BaY2Si3O10 in P21/m by HSE06 -> high-frequency dielectric constant 2.93, refr. index 1.71, birefringence 0.025, sub-bandgap reflectance 0.069, αe 20.4 Å³ per formula unit
Mg6ZrS8 in Fm-3m by r²SCAN -> rate of change of the band gap with pressure -21.1 meV/GPa, calculated derivative of the band gap with respect to ln V 1.43 eV, calculated logarithmic volume derivative of the minimum direct bandgap 2.10 eV, bulk modulus (K) 68.0 GPa
Sc3Mn2RhGe3 in Amm2 by r²SCAN -> volume 17.1 Å^3/atom
SmNi4Si in Cmmm by r²SCAN -> superconducting transition temperature for μ* = 0.10 without 4f moments 0.00 K, superconducting transition temperature for μ* = 0.16 without 4f moments 0.00 K
Ca5Ge3H in I4/mcm by r²SCAN -> nearest-neighbour Ca–H distance 2.33 Å, distance between nearest germanium atoms 2.53 Å, nearest-neighbour Ca–Ge distance 3.08 Å
Au1−xAgx (x = 0.508) in Fm-3m, random alloy by r²SCAN -> average Au–Au nearest-neighbor distance 2.91 Å, average gold–silver nearest-neighbour (NN) separation 2.91 Å, average Ag–Ag nearest-neighbor distance 2.91 Å
Fm-3m RbI(100) on I41/a CaWO4(001) by r2SCAN+rVV10 -> ideal work of separation (W_sep) 0.438 J m⁻², minimum interfacial distance 2.96 Å, interfacial dipole -0.609 eV
Y2SiSe in R-3m by MACE-MPA-0 (machine-learned potential) (remark: without LO-TO splitting) -> ω_max(Γ) 288 cm⁻¹